DFT results

[r2SCAN with spin–orbit coupling] PbCdGe2Cl8 in P-1: spin splitting ΔEVB = 0.00 meV, α (VB spin splitting) = 0.00 eV Å, conduction-electron spin splitting = 0.00 meV, spin-splitting coefficient αCB = 0.00 eV Å
[DFT-r2SCAN] YZrZn in Cmcm: average Y Bader charge = 1.40 e, average Zr Bader charge = -0.02 e, average Zn Bader charge = -1.38 e
[rVV10] SeOF2 in P1, at 1 GPa: wavenumber of the lowest-lying optical phonon at the Brillouin zone centre (negative if imaginary) = 117.9 cm-1
[DFT-PBEsol] BaLaIr2Ge2 in P4mm: wavenumber of the lowest-lying optical phonon at the Brillouin zone centre (negative if imaginary) = 87.96 cm-1, basal-plane ρe-ph at room temperature = 68.77 μΩ-cm, phonon-limited resistivity along the c axis at room temperature = 63.45 μΩ-cm, λ = 0.304, electronic mean free path at room temperature = 5.649 nm
[DFT-r2SCAN] Sr6In2O in Fm-3m: elastic tensor component C11 = 30.5 GPa, elastic tensor component C12 = 26.7 GPa, elastic tensor component C44 = 25.1 GPa
[DFT-HSE06] YMoO3 in Pnma: E_f = -2.68 eV atom⁻¹
[r2SCAN+rVV10, for the best-conducting or the mean polarisation] La3Te2S in P-3m1 (remark: above a zero of ε1 at 1.86 eV that is too damped to count): lowest plasmon energy (best-conducting or mean polarization) = 10.89 eV
[r2SCAN with HSE06 band edges] HfSiO4 covered by crystalline Mo, with 2 interfacial O atoms per nm² (remark: a learned potential made the glass; doubtful): φBp = 4.291 eV